With r2SCAN+rVV10, we obtain for monoclinic Rb₂NpO₂Br₄ (C2/m) a size of the spin moment per neptunium atom with spin-orbit interaction included of 0.76 Bohr magnetons.